DFT results

* Ba2SrMg2As4 [C2/m]: r²SCAN+rVV10 volume per atom 28.2 A^3/atom
* MgGa2SiN4 [I-42m], magnesium vacancy: HSE06 (remark: further charges may be stable) ε(0/1+) − Ev 0.84 eV, donor ionization energy (0/1+) 3.36 eV, acceptor ionization energy (1−/0) 1.46 eV, Ec − ε(1−/0) 2.73 eV, ε(2−/1−) − Ev 1.83 eV, Ec − ε(2−/1−) 2.37 eV